When GeSi5 in P2/c is calculated with HSE06 hybrid DFT, the shortest distance between non-H atoms is 2.355 Å.